First-principles data

When Tl4ErY3S8 (R-3m) is calculated with r²SCAN+rVV10, the distance between the nearest erbium and sulfur atoms is 2.72 angstrom, the distance between the nearest yttrium and sulfur atoms is 2.74 angstrom and the distance between the nearest thallium and sulfur atoms is 3.21 angstrom.

We ran r²SCAN on CaAg2Sn (Fm-3m) and found that its distance between the nearest silver and tin atoms is 3.03 angstrom and its distance between the nearest calcium and silver atoms is 3.03 angstrom.

We ran r²SCAN+rVV10 on Fr2LiAmBr6 (Fm-3m) and found that its distance between the nearest lithium and bromine atoms is 2.72 angstrom, its distance between the nearest americium and bromine atoms is 2.84 angstrom and its distance between the nearest francium and bromine atoms is 3.93 angstrom.

When LaTiSb3 (Pbcm) is calculated with r²SCAN+rVV10, the distance between the nearest titanium and antimony atoms is 2.75 angstrom, the NN Sb–Sb separation is 3.09 angstrom and the distance between the nearest lanthanum and antimony atoms is 3.34 angstrom.

We ran r²SCAN on CaYCo (Cmcm) and found that its NN Co–Co separation is 2.24 angstrom, its distance between the nearest yttrium and cobalt atoms is 2.86 angstrom and its distance between the nearest calcium and cobalt atoms is 3.52 angstrom.

We ran r²SCAN on Lu2ZnO4 (C2/m) and found that its distance between the nearest zinc and oxygen atoms is 1.84 angstrom and its distance between the nearest lutetium and oxygen atoms is 2.17 angstrom.

When CoNiGe (P6_3/mmc) is calculated with r²SCAN, the distance between the nearest nickel and germanium atoms is 2.32 angstrom and the NN Co–Co separation is 2.49 angstrom.

When Ba4Sb2SiS11 (Cmc2_1) is calculated with r²SCAN+rVV10, the NN S–S separation is 2.09 angstrom, the distance between the nearest silicon and sulfur atoms is 2.10 angstrom, the distance between the nearest antimony and sulfur atoms is 2.41 angstrom and the distance between the nearest barium and sulfur atoms is 3.18 angstrom.

When SrPuRuO6 (P-31c) is calculated with r²SCAN+U, the distance between the nearest ruthenium and oxygen atoms is 1.96 angstrom, the distance between the nearest plutonium and oxygen atoms is 2.14 angstrom and the distance between the nearest strontium and oxygen atoms is 2.53 angstrom.

We ran r²SCAN+rVV10 on PdAu2Bi4 (R-3m) and found that its distance between the nearest palladium and gold atoms is 2.76 angstrom, its distance between the nearest gold and bismuth atoms is 2.87 angstrom and its distance between the nearest palladium and bismuth atoms is 2.93 angstrom.

When BaLaMg2Sn2 (P-3m1) is calculated with r²SCAN, the distance between the nearest magnesium and tin atoms is 2.90 angstrom, the distance between the nearest lanthanum and magnesium atoms is 3.36 angstrom and the distance between the nearest barium and tin atoms is 3.74 angstrom.

We ran r²SCAN+rVV10 on UOCl (R-3m) and found that its distance between the nearest uranium and oxygen atoms is 2.31 angstrom and its distance between the nearest uranium and chlorine atoms is 2.91 angstrom.

We ran r²SCAN+rVV10 on Cs3Au3Bi2 (R-3m) and found that its distance between the nearest gold and bismuth atoms is 2.74 angstrom, its NN Cs–Cs separation is 3.63 angstrom and its distance between the nearest cesium and gold atoms is 3.82 angstrom.

When CsAgBr6 (P-1) is calculated with r²SCAN+rVV10, the NN Br–Br separation is 2.45 angstrom, the distance between the nearest silver and bromine atoms is 2.47 angstrom and the distance between the nearest cesium and bromine atoms is 3.54 angstrom.

When C16H12F3NO2 (P-1) is calculated with r²SCAN+rVV10, the distance between the nearest carbon and hydrogen atoms is 1.08 angstrom, the distance between the nearest oxygen and nitrogen atoms is 1.22 angstrom, the NN C–C separation is 1.34 angstrom and the distance between the nearest carbon and fluorine atoms is 1.34 angstrom.

We ran r²SCAN+rVV10 on CsAsTe2 (P2_1/c) and found that its distance between the nearest arsenic and tellurium atoms is 2.61 angstrom and its distance between the nearest cesium and arsenic atoms is 3.65 angstrom.

When MgAs2O6 (P6_3/mcm) is calculated with r²SCAN, the distance between the nearest arsenic and oxygen atoms is 1.83 angstrom and the distance between the nearest magnesium and oxygen atoms is 2.19 angstrom.

We ran r²SCAN on TaW3Mo4 (Immm) and found that its distance between the nearest tungsten and molybdenum atoms is 2.71 angstrom and its distance between the nearest tantalum and tungsten atoms is 2.75 angstrom.

We ran r²SCAN on MgCuAuAl (F-43m) and found that its distance between the nearest copper and aluminum atoms is 2.71 angstrom, its distance between the nearest magnesium and gold atoms is 2.71 angstrom and its distance between the nearest magnesium and copper atoms is 2.71 angstrom.

When AcHAt2 (R3m) is calculated with r²SCAN+rVV10, the distance between the nearest actinium and hydrogen atoms is 2.55 angstrom and the distance between the nearest actinium and astatine atoms is 3.46 angstrom.

When CsLi2Cd2Cl7 (I4/mmm) is calculated with r²SCAN+rVV10, the distance between the nearest lithium and chlorine atoms is 2.56 angstrom, the distance between the nearest cadmium and chlorine atoms is 2.57 angstrom and the distance between the nearest cesium and chlorine atoms is 3.70 angstrom.

We ran r²SCAN on TlCoTiS3 (P2_1/m) and found that its distance between the nearest cobalt and sulfur atoms is 2.23 angstrom, its distance between the nearest titanium and sulfur atoms is 2.39 angstrom and its distance between the nearest thallium and sulfur atoms is 3.02 angstrom.

When V4Ru3Pt2 (C2/m) is calculated with r²SCAN, the NN V–V separation is 2.52 angstrom, the distance between the nearest vanadium and ruthenium atoms is 2.56 angstrom and the distance between the nearest vanadium and platinum atoms is 2.64 angstrom.

We ran r²SCAN on La6Rh3P (P2_1/m) and found that its distance between the nearest lanthanum and rhodium atoms is 2.75 angstrom and its distance between the nearest lanthanum and phosphorus atoms is 3.05 angstrom.